{"compound": "Li2Fe3SnO8", "space_group": "Cc", "method": "r2SCAN+U shifted to the HSE06 gap", "calculated optical absorption onset relative to Eg [eV]": 0.33, "direct optical absorption onset E_onset at 10 μm⁻¹ [eV]": 1.57, "direct optical absorption coefficient α at λ = 589 nm [per μm]": 11, "maximum theoretical PV efficiency for a 0.5-micrometer-thick absorber (direct absorption only) [%]": 23.0}
{"compound": "SrPb2S3", "space_group": "Immm", "method": "r2SCAN shifted to the HSE06 gap+SOC", "calculated optical absorption onset relative to Eg [eV]": 0.06, "direct optical absorption onset E_onset at 10 μm⁻¹ [eV]": 1.89, "direct optical absorption coefficient α at λ = 589 nm [per μm]": 16, "maximum theoretical PV efficiency for a 0.5-micrometer-thick absorber (direct absorption only) [%]": 31.0}
{"compound": "C34H26", "space_group": "P-1", "method": "r2SCAN+rVV10 shifted to the HSE06 gap", "calculated optical absorption onset relative to Eg [eV]": 0.16, "direct optical absorption onset E_onset at 10 μm⁻¹ [eV]": 2.60, "direct optical absorption coefficient α at λ = 589 nm [per μm]": 0.00, "maximum theoretical PV efficiency for a 0.5-micrometer-thick absorber (direct absorption only) [%]": 9.2}
{"compound": "Li4ScCrO6", "space_group": "C2", "method": "r2SCAN+U shifted to the HSE06 gap", "calculated optical absorption onset relative to Eg [eV]": 0.00, "direct optical absorption onset E_onset at 10 μm⁻¹ [eV]": 2.33, "direct optical absorption coefficient α at λ = 589 nm [per μm]": 0.00, "maximum theoretical PV efficiency for a 0.5-micrometer-thick absorber (direct absorption only) [%]": 17.3}
{"compound": "AgZn2WO6", "space_group": "C2/m", "method": "r2SCAN shifted to the HSE06 gap", "calculated optical absorption onset relative to Eg [eV]": 0.14, "direct optical absorption onset E_onset at 10 μm⁻¹ [eV]": 2.01, "direct optical absorption coefficient α at λ = 589 nm [per μm]": 30, "maximum theoretical PV efficiency for a 0.5-micrometer-thick absorber (direct absorption only) [%]": 11.2}
{"compound": "K4Na2BiSb", "space_group": "P-6m2", "method": "r2SCAN+rVV10 shifted to the HSE06 gap", "calculated optical absorption onset relative to Eg [eV]": 0.22, "direct optical absorption onset E_onset at 10 μm⁻¹ [eV]": 1.96, "direct optical absorption coefficient α at λ = 589 nm [per μm]": 19, "maximum theoretical PV efficiency for a 0.5-micrometer-thick absorber (direct absorption only) [%]": 18.7}
{"compound": "NaCoZrSe3", "space_group": "P21/m", "method": "r2SCAN shifted to the HSE06 gap", "calculated optical absorption onset relative to Eg [eV]": 0.24, "direct optical absorption onset E_onset at 10 μm⁻¹ [eV]": 1.72, "direct optical absorption coefficient α at λ = 589 nm [per μm]": 13, "maximum theoretical PV efficiency for a 0.5-micrometer-thick absorber (direct absorption only) [%]": 23.4}
{"compound": "Na2SrIrO4", "space_group": "I-4m2", "method": "r2SCAN shifted to the HSE06 gap", "calculated optical absorption onset relative to Eg [eV]": 0.08, "direct optical absorption onset E_onset at 10 μm⁻¹ [eV]": 2.93, "direct optical absorption coefficient α at λ = 589 nm [per μm]": 0.00, "maximum theoretical PV efficiency for a 0.5-micrometer-thick absorber (direct absorption only) [%]": 9.9}
{"compound": "SbAsTe3", "space_group": "Pnma", "method": "r2SCAN+rVV10 shifted to the HSE06 gap", "calculated optical absorption onset relative to Eg [eV]": 0.16, "direct optical absorption onset E_onset at 10 μm⁻¹ [eV]": 1.15, "direct optical absorption coefficient α at λ = 589 nm [per μm]": 89, "maximum theoretical PV efficiency for a 0.5-micrometer-thick absorber (direct absorption only) [%]": 20.8}
{"compound": "Cs2Np2ZrSe6", "space_group": "C2/m", "method": "r2SCAN+rVV10 shifted to the HSE06 gap", "calculated optical absorption onset relative to Eg [eV]": 0.46, "direct optical absorption onset E_onset at 10 μm⁻¹ [eV]": 1.66, "direct optical absorption coefficient α at λ = 589 nm [per μm]": 32, "maximum theoretical PV efficiency for a 0.5-micrometer-thick absorber (direct absorption only) [%]": 19.6}
{"compound": "Rb2MnCl5", "space_group": "I4mm", "method": "r2SCAN+U+rVV10 shifted to the HSE06 gap", "calculated optical absorption onset relative to Eg [eV]": 0.33, "direct optical absorption onset E_onset at 10 μm⁻¹ [eV]": 2.25, "direct optical absorption coefficient α at λ = 589 nm [per μm]": 0.00, "maximum theoretical PV efficiency for a 0.5-micrometer-thick absorber (direct absorption only) [%]": 14.8}
{"compound": "Rb2MnI5", "space_group": "I4mm", "method": "r2SCAN+U+rVV10 shifted to the HSE06 gap", "calculated optical absorption onset relative to Eg [eV]": 0.03, "direct optical absorption onset E_onset at 10 μm⁻¹ [eV]": 0.59, "direct optical absorption coefficient α at λ = 589 nm [per μm]": 3.6, "maximum theoretical PV efficiency for a 0.5-micrometer-thick absorber (direct absorption only) [%]": 9.9}